Calculated properties

[r2SCAN+rVV10] BaCuAmSe3 (Cmcm): maximum ρλ over the transport axes = 321 ×10⁻¹⁶ Ω m², transport spin polarization Pt = 100 %
[r2SCAN] RhCu2Au (P4/mmm): maximum ρλ over the transport axes = 12.9 ×10⁻¹⁶ Ω m²
[r2SCAN] TiPd2Ag (P4/mmm): maximum ρλ over the transport axes = 15.4 ×10⁻¹⁶ Ω m²
[r2SCAN] Sr2Ni16Al (R3m): maximum ρλ over the transport axes = 22.6 ×10⁻¹⁶ Ω m², transport spin polarization Pt = 66 %
[r2SCAN] Ba8In2Bi (C2/m): maximum ρλ over the transport axes = 113 ×10⁻¹⁶ Ω m², transport spin polarization Pt = 82 %
[r2SCAN] RbAgPdF5 (Imma): maximum ρλ over the transport axes = 656 ×10⁻¹⁶ Ω m², transport spin polarization Pt = -100 %
[r2SCAN] TlBa2CuO5 (P4/mmm): maximum ρλ over the transport axes = 162 ×10⁻¹⁶ Ω m², transport spin polarization Pt = -42 %
[r2SCAN] Nb4VB6 (Cmmm): maximum ρλ over the transport axes = 15.9 ×10⁻¹⁶ Ω m², transport spin polarization Pt = -1 %
[r2SCAN] SrHg2In2 (I4/mmm): maximum ρλ over the transport axes = 18.8 ×10⁻¹⁶ Ω m²
[r2SCAN] Zr3Zn4In2 (C2/m): maximum ρλ over the transport axes = 28.8 ×10⁻¹⁶ Ω m²
[r2SCAN] CuAuO2 (I4122): maximum ρλ over the transport axes = 29.5 ×10⁻¹⁶ Ω m², transport spin polarization Pt = -70 %
[r2SCAN] BaPd3As (P4/nmm): maximum ρλ over the transport axes = 24.0 ×10⁻¹⁶ Ω m²
[r2SCAN] Zr5Ge3N (P63/mcm): maximum ρλ over the transport axes = 34.9 ×10⁻¹⁶ Ω m²
[r2SCAN] Ca2PtZn6 (P-3m1): maximum ρλ over the transport axes = 15.8 ×10⁻¹⁶ Ω m²
[r2SCAN] Pd5AuZn4 (P4/mmm): maximum ρλ over the transport axes = 13.1 ×10⁻¹⁶ Ω m²
[r2SCAN] Ca3Pt2Au (Cmmm): maximum ρλ over the transport axes = 19.6 ×10⁻¹⁶ Ω m²
[r2SCAN] SrRh3Cu2 (P6/mmm): maximum ρλ over the transport axes = 25.8 ×10⁻¹⁶ Ω m²
[r2SCAN] Nb4V2Mo3 (P-3m1): maximum ρλ over the transport axes = 9.35 ×10⁻¹⁶ Ω m², transport spin polarization Pt = 21 %
[r2SCAN] Hf2FeZn (P4/mmm): maximum ρλ over the transport axes = 18.1 ×10⁻¹⁶ Ω m², transport spin polarization Pt = 29 %
[r2SCAN] Ba5InGa2 (I4/mcm): maximum ρλ over the transport axes = 70.6 ×10⁻¹⁶ Ω m², transport spin polarization Pt = 19 %
[r2SCAN] Pt9Ag3B5 (P-62m): maximum ρλ over the transport axes = 52.1 ×10⁻¹⁶ Ω m²
[r2SCAN+rVV10] Ba2RhIrGe2 (P-4m2): maximum ρλ over the transport axes = 63.3 ×10⁻¹⁶ Ω m², transport spin polarization Pt = -13 %
[r2SCAN] Sc4Ni3Rh (Pmmm): maximum ρλ over the transport axes = 10.7 ×10⁻¹⁶ Ω m²
[r2SCAN] ordered Li3Mg1.5Zn0.5 (P21/m): maximum ρλ over the transport axes = 15.3 ×10⁻¹⁶ Ω m²